First-principles data

We ran r2SCAN on magnesium tantalate (Pmn2_1) and found that its rms displacement along one axis at 0 K (Mg) is 0.053 Å, its rms displacement along one axis at 0 K (Ta) is 0.027 Å and its rms displacement along one axis at 0 K (O) is 0.054 Å. We ran r2SCAN on Na2Cu2ZrS4 (C2/m) and found that its elastic constant (C11) is 128 GPa, its elastic constant (C12) is 22.8 GPa, its elastic constant (C13) is 25.6 GPa, its elastic constant (C22) is 137 GPa, its elastic constant (C23) is 23.3 GPa and its elastic constant (C33) is 85.9 GPa. When InNb3(PO4)6 (R3) is calculated with r2SCAN, the bulk over shear modulus is 1.47, the longitudinal sound speed is 5.81 km/s, the transverse sound speed is 3.47 km/s, the mean sound speed is 3.84 km/s, the Debye temperature is 470 K and the minimum lattice thermal conductivity is 1.2 W/(m K). When C9H20N4 (Cmc21) is calculated with r2SCAN+rVV10, the electron effective mass is 3.20 m_e. We ran r2SCAN+rVV10 on Ge(SH)2S (Imm2) and found that its electron effective mass is 0.42 m_e. When Ag4CoF7 (P-1) is calculated with r2SCAN+U, the mean Bader charge (Ag) is 0.78 e, the mean Bader charge (Co) is 1.94 e and the mean Bader charge (F) is -0.73 e. When interstitial F in Y(CN2)F (P2_1/m) is calculated with r2SCAN with HSE06 band edges (remark: further charges may be stable), the transition level above valence band (0/-1) is 1.15 eV and the transition level below conduction band (0/-1) is 3.41 eV. We ran r2SCAN on zinc hexafluorostannate (R-3) and found that its rms displacement along one axis at 298 K (Zn) is 0.095 Å, its rms displacement along one axis at 298 K (Sn) is 0.085 Å and its rms displacement along one axis at 298 K (F) is 0.121 Å. When Sr2PtAu (P4/mmm) is calculated with PET-OMat-S (machine-learned potential), the formation energy is -0.76 eV/atom. We ran r2SCAN on Sr2Ag4In3Al (P-4m2) and found that its electrons per atom (filled shells, Al 3p) is 2.5 and its band centre from the Fermi level (filled shells, Al 3p) is -2.45 eV. When Bi(TeO3)F (Pca21) is calculated with r2SCAN, the elastic constant (C11) is 96.5 GPa, the elastic constant (C12) is 39.0 GPa, the elastic constant (C13) is 38.9 GPa, the elastic constant (C22) is 126 GPa, the elastic constant (C23) is 24.7 GPa and the elastic constant (C33) is 113 GPa. When IrPtGe2Si2 (R-3m) ((0001) in-plane biaxial strain of +2.4%, no out-of-plane cell relaxation) is calculated with PBEsol (remark: doubtful), the energy relative to the unstrained cell is 19.12 meV/atom. We ran r2SCAN+SOC on mobile electrons in Bi2MgSe4 (R-3m) (remark: The undoped crystal's own electrons and holes change the coefficient by 10 μV/K or more up to 10¹⁸ per cm³ at 600 K and up to 10¹⁹ at 900 K, and the second set's often at heavier doping and lower temperature too. Those values hang on the gap, and on giving electrons and holes the same relaxation time. r2SCAN usually makes a gap too narrow. HSE06 gives these bands a gap of 0.51 eV) and found that its highest power factor over relaxation time (with a coefficient of at least 100 microvolt per K, 300 K) is 1.9 ×10¹⁰ W/(m K² s), its highest power factor over relaxation time (with a coefficient of at least 100 microvolt per K, 600 K) is 4.8 ×10¹⁰ W/(m K² s) and its highest power factor over relaxation time (with a coefficient of at least 100 microvolt per K, 900 K) is 8.0 ×10¹⁰ W/(m K² s). When Ba2FeCu3Ga10 (Cm) (P = 5 GPa) is calculated with HSE06, the calculated band gap is 0.00 eV. We ran r2SCAN on Cu3Ag4 (I4/mmm) and found that its colour CIELAB (L*) is 90, its colour CIELAB (a*) is 4, its colour CIELAB (b*) is 15 and its colour CIELAB (C*) is 15. We ran r2SCAN on Mn5Pd6Ga (Immm) and found that its magnetic moment is 0.00 μB/atom.